Ba5Ge2Bi [I4/mcm]; r2SCAN+SOC; average DOS within approximately ±0.4 eV of the Fermi level 0.432 states/eV per atom